Simulation summary

r²SCAN run on CuMgO4Sb (Imma) finished: total spin moment = 0.00 μB per formula unit
GGA-PBE run on Al8LiRh4 (I4/mmm) finished: total spin moment = 0.00 μB/formula unit
r2SCAN+U run on La2MnO4 (P42/ncm) finished: total magnetic moment = 0.00 μB per formula unit
r²SCAN run on Hf3O5F2 (P-1) finished: M_tot per f.u. = 0.00 μB